Computed values

Formula & Symmetry & Method & Remark & Result \\
\hline
ZnIn2Te2Se2 & C2 & r²SCAN and r²SCAN+rVV10 & signs depend on the cell's orientation & ions' part of the Pockels coefficient (r12) -1.70 pm/V; ions' part of the Pockels coefficient (r61) 0.24 pm/V; ions' part of the Pockels coefficient (r43) 0.82 pm/V; ions' part of the Pockels coefficient (r32) 0.41 pm/V; ions' part of the Pockels coefficient (r22) -0.22 pm/V; ions' part of the Pockels coefficient (r41) 0.42 pm/V \\
Zn5TeSe4 & I-4m2 & r2SCAN meta-GGA & signs depend on the cell's orientation & ions' part of the Pockels coefficient (r51) 0.18 pm/V; ions' part of the Pockels coefficient (r13) 0.15 pm/V \\
Zr3GeO8 & I-42m & r2SCAN meta-GGA & signs depend on the cell's orientation & ions' part of the Pockels coefficient (r41) -1.94 pm/V; ions' part of the Pockels coefficient (r63) -0.91 pm/V \\
La2Al2GeS8 & Cmc21 & r2SCAN meta-GGA & signs depend on the cell's orientation & ions' part of the Pockels coefficient (r33) -0.78 pm/V; ions' part of the Pockels coefficient (r13) 1.16 pm/V; ions' part of the Pockels coefficient (r42) 0.84 pm/V; ions' part of the Pockels coefficient (r23) 0.76 pm/V; ions' part of the Pockels coefficient (r51) 0.34 pm/V \\
BaTaVO6 & P3 & r2SCAN meta-GGA & signs depend on the cell's orientation & ions' part of the Pockels coefficient (r51) 3.41 pm/V; ions' part of the Pockels coefficient (r22) 1.91 pm/V; ions' part of the Pockels coefficient (r11) -1.86 pm/V; ions' part of the Pockels coefficient (r13) 1.32 pm/V; ions' part of the Pockels coefficient (r33) 1.87 pm/V; ions' part of the Pockels coefficient (r41) -0.03 pm/V \\
YBiCu2O2S2 & P4mm & r2SCAN meta-GGA & signs depend on the cell's orientation & ions' part of the Pockels coefficient (r51) -11.4 pm/V; ions' part of the Pockels coefficient (r13) -2.81 pm/V; ions' part of the Pockels coefficient (r33) 1.59 pm/V \\
Ga5P3Te2S & Pmm2 & r2SCAN meta-GGA & signs depend on the cell's orientation & ions' part of the Pockels coefficient (r51) 0.07 pm/V; ions' part of the Pockels coefficient (r23) 0.66 pm/V; ions' part of the Pockels coefficient (r42) 0.91 pm/V; ions' part of the Pockels coefficient (r13) -0.20 pm/V; ions' part of the Pockels coefficient (r33) 0.14 pm/V \\
calcium dioxide & Pna21 & r2SCAN meta-GGA & signs depend on the cell's orientation & ions' part of the Pockels coefficient (r33) -0.66 pm/V; ions' part of the Pockels coefficient (r23) -0.67 pm/V; ions' part of the Pockels coefficient (r13) -0.47 pm/V; ions' part of the Pockels coefficient (r42) 0.08 pm/V; ions' part of the Pockels coefficient (r51) 0.23 pm/V \\